Compound & Space group & Method & Remark & Result & observed \\
\hline
MgAgAs-type ScAuSn & - & DFT-r2SCAN & - & E_above_hull 0.0 meV atom⁻¹; cohesive energy of the solid 4.42 eV per atom; crystal density 8.87 g/cc; formation enthalpy with spin-orbit coupling -0.883 eV per atom & - \\
Li$_4$Tb$_3$BiSe$_8$ & R-3m & DFT-r2SCAN & 4f levels left out & E_above_hull 4 meV atom⁻¹; crystal density 5.91 g/cc; formation enthalpy with spin-orbit coupling -1.651 eV per atom & - \\
LuNiO3 & P21/c & r2SCAN+U & - & E_above_hull 0.0 meV atom⁻¹; crystal density 9.10 g/cc & - \\
CsAg$_2$PS$_4$ & I222 & r2SCAN+rVV10 & - & E_above_hull 14 meV atom⁻¹; cohesive energy of the solid 3.45 eV per atom; crystal density 4.19 g/cc & - \\
AsOF & P21 & r2SCAN+rVV10 & - & E_above_hull 10 meV atom⁻¹; cohesive energy of the solid 4.00 eV per atom; crystal density 3.81 g/cc & - \\
RbMg$_2$TlBi$_2$ & P4mm & r2SCAN+rVV10 & - & E_above_hull 12 meV atom⁻¹; cohesive energy of the solid 2.39 eV per atom; crystal density 6.30 g/cc; formation enthalpy with spin-orbit coupling -0.378 eV per atom & - \\
Pa$_2$Se$_5$ & C2/c & r2SCAN+rVV10 & - & E_above_hull 0.0 meV atom⁻¹; cohesive energy of the solid 5.39 eV per atom; crystal density 8.17 g/cc; formation enthalpy with spin-orbit coupling -1.512 eV per atom & - \\
Al$_2$SnO$_4$F$_2$ & Pnma & DFT-r2SCAN & - & E_above_hull 72 meV atom⁻¹; cohesive energy of the solid 5.54 eV per atom; crystal density 4.53 g/cc; formation enthalpy with spin-orbit coupling -2.921 eV per atom & - \\
C8H11Br3Ti & P-1 & r2SCAN+rVV10 & - & E_above_hull 53 meV atom⁻¹; cohesive energy of the solid 4.56 eV per atom; crystal density 2.31 g/cc & - \\
P-phase NaNbO$_3$ & Pbcm & DFT-r2SCAN & - & E_above_hull 0.0 meV atom⁻¹; cohesive energy of the solid 5.95 eV per atom; crystal density 4.59 g/cc & density 4.44 g/cm³ (lueshite) \\
Zn$_3$MnSe$_4$ & P-43m & DFT-r2SCAN & - & E_above_hull 13 meV atom⁻¹; cohesive energy of the solid 3.08 eV per atom; crystal density 5.03 g/cc & - \\
C9H10N4O3 & P-1 & r2SCAN+rVV10 & - & E_above_hull 316 meV atom⁻¹; cohesive energy of the solid 4.80 eV per atom; crystal density 1.57 g/cc & - \\